Simulation summary

Formula, Symmetry, System, Method, Remark, Result
Ag1 Cu1 F2 S2 Sr2, P-4m2, -, HSE06, -, average volume per atom 18.1 Å³ per atom
HfN (100)/1L TiS3 contact, -, -, r2SCAN+rVV10, the sheet didn't stay whole, unrelaxed work of separation W_sep 4.29 J/m²; interface distance d 2.52 Å; work function Φ of the contact 2.24 eV; vacuum-level shift ΔE_vac upon sheet adsorption 2.70 eV
alpha-strontium metasilicate, -, "phosphorus-on-silicon substitution, 4e site (0, 0.83, 0.25)", HSE06, -, (+/-) thermodynamic transition level above the valence band edge 4.94 eV; (+/-) thermodynamic transition level below the conduction band edge 1.48 eV
Cr5 Ga1, Cmmm, -, r²SCAN, -, NN Cr–Cr separation 2.50 Å; Cr–Ga nearest-neighbor distance 2.60 Å